[MACE-MPA-0 (machine-learned potential)] Cs4AuHCl2 [#10]: conventional cell volume (8 atoms) = 341.6 Å³